First-principles data

[r2SCAN] tetragonal Y2NbMnSi2 (space group No. 115): electrons per atom (filled shells, Y 4d) = 2.1, band centre from the Fermi level (filled shells, Y 4d) = -1.94 eV, electrons per atom (filled shells, Nb 4d) = 4.4, band centre from the Fermi level (filled shells, Nb 4d) = -2.12 eV, electrons per atom (filled shells, Mn 3d) = 5.6, band centre from the Fermi level (filled shells, Mn 3d) = -2.62 eV
[PET-MAD-S 1.6 (machine-learned potential)] orthorhombic MgCd3S2Te2 (space group No. 38): formation energy = -0.83 eV per atom
[r2SCAN] cubic Ti3W(310) slab (space group No. 225): surface energy = 2.12 J/m²
[r2SCAN] Mg7TiH16 (space group Fm-3m): net magnetic moment = 0.00 μB per atom